DFT results

[r2SCAN+U] tetragonal V4Mn5Mg7O16 [P4mm, tetragonal]: unit cell volume = 321.3 Å³, number of atoms in the cell = 32
[DFT (PBE)] hexagonal CoTiGe [P-62m, hexagonal]: unit cell volume = 124.1 Å³, number of atoms in the cell = 9
[MACE-MPA-0 (machine-learned potential)] monoclinic CuNaI2O6 [Pc, monoclinic]: unit cell volume (Z = 2) = 382.2 Å³
[DFT (PBEsol)] hexagonal In3PdRu2Sc3 [P-62m, hexagonal]: unit cell volume (9 atoms) = 166.0 Å³
[r2SCAN meta-GGA] tetragonal Al3RuMn2 [P4/mmm, tetragonal]: unit cell volume (6 atoms) = 81.38 Å³, volume per atom = 13.56 Å³
[TM] tetragonal InPt5Si [P4/mmm, tetragonal]: unit cell volume (Z = 1) = 109.7 Å³
[MACE-MPA-0 (machine-learned potential)] orthorhombic HgZn3S3Se [Amm2, orthorhombic]: unit cell volume = 363.7 Å³, number of atoms in the cell = 16
[r2SCAN+rVV10] tetragonal BiSn2In2 [I4/mmm, tetragonal]: unit cell volume = 275.2 Å³, number of formula units Z = 2